{"compound": "LaGaSe2", "space_group": "Pm", "system": "neutral La interstitial, 24-atom cell", "method": "GGA-PBEsol", "max. displacement of host atoms [Å]": 0.854}
{"compound": "BaAuSn", "space_group": "Imm2", "system": "neutral interstitial O, 24 atoms/cell", "method": "r²SCAN", "max. displacement of host atoms [Å]": 0.185}
{"compound": "Sc3AsS2", "space_group": "Immm", "system": "neutral S interstitial, 30-atom cell", "method": "r²SCAN", "max. displacement of host atoms [Å]": 0.981}